Simulation summary

crystal & symmetry & method & remark & result \\
\hline
PdCrMo₂N & P4/mmm, No. 123 & LDA & - & magnetic moment 0.00 μB/formula unit \\
IrAu₂O₃ & C2/m, No. 12 & r²SCAN & - & magnetic moment 0.00 μB per formula unit \\
NaCrV2O7 & P2/c & r²SCAN & another spin order may be lower & magnetic moment 3.00 μB per formula unit \\
Sr29La2O32 & C2/m & r²SCAN & - & magnetic moment 0.00 μB/formula unit \\
Sc3Zr3MnBiSb & P-6 & r²SCAN & another spin order may be lower & total spin moment per formula unit 1.94 μB \\
Mn₂Fr₃F₉ & C2, No. 5 & r2SCAN+U+rVV10 & the magnetic order is undecided & magnetic moment 8.00 μB/formula unit \\
CrAuO₄ & P2₁/m, No. 11 & r2SCAN+U & - & total spin moment 0.00 μB/formula unit \\
W₂CuMgO₈ & P2, No. 3 & TPSS & another spin order may be lower & magnetic moment 1.00 μB/formula unit \\